DFT results

TiTaFeRu (space group P4mm) by DFT-r2SCAN => shear modulus 97.1 GPa, Young's modulus 252 GPa, Poisson ratio 0.30, density 11.1 g/cm³, hydrostatic bulk modulus 210 GPa, universal anisotropy index 0.15
BiGaO3 (space group #148) by r²SCAN+rVV10 => gap slope with pressure -68.8 meV/GPa, calculated gap slope with log volume 1.85 eV, calculated least direct gap slope with log volume 1.50 eV, hydrostatic bulk modulus 26.8 GPa